Calculated properties

formula, symmetry, case, method, calculated bandgap energy [eV], expt.
K3Cr(O2)4, I-42m, -, HSE06 hybrid DFT, 3.94, -
Rb₂Se₂, P-62m, -, GW (G0W0 from r2SCAN), 3.20, -
AlSc₃N, P6₃/mmc, -, HSE12, 0.00, -
ordered Mg₀.₅Hg₀.₅S, Pna2₁, "(0 1 0) facet, t_film = 4.1 Å", HSE12s, 3.37, -
Al₅Ga₆Y, Cmmm, -, r2SCAN meta-GGA, 0.00, -
Al₂ZrSr₂BaO₉, P-3m1, -0.5% isotropic strain within the (0001) plane, HSE06 hybrid DFT, 0.00, -
VSc₆B₈N₃, P-3m1, -, r2SCAN meta-GGA, 0.00, -
Ca2SnO4, Imma, -, GW (G0W0 from r2SCAN), 4.41, Ca2SnO4 (Pbam): band gap 5.05 eV
YPuCl6, C2, -, HSE06 hybrid DFT, 3.56, -
LaK₂IO₆, Fm-3m, -, HSE06 hybrid DFT, 4.34, -
PdTiSi, P-62m, using the TiCoSi cell parameters, r2SCAN meta-GGA, 0.00, -
K4Sn3Se8, Ccce, -, r2SCAN+rVV10, 1.87, -